C2/m TiO(20-1) on C2/m CuAl(001)
functional: r2SCAN+rVV10
work of separation: 2.92 J/m²
shortest distance across: 2.03 Å
contact potential: -1.52 eV

Fm-3m LiCl(100) on I-42d CuGaS2(110)
functional: r2SCAN+rVV10
work of separation: 0.34 J/m²
shortest distance across: 2.41 Å
interface dipole: -0.87 eV

zircon-type TbAsO4 (100) grown on monoclinic As2Te3 (001)
functional: r2SCAN+rVV10
work of separation: 0.28 J/m²
shortest distance across: 2.95 Å
interface dipole: 0.19 eV

F-43m TiPtGe(100) on P42/nmc ZrO2(001)
functional: r2SCAN+rVV10
work of separation: 1.30 J/m²
shortest distance across: 2.07 Å
interface dipole: 0.388 eV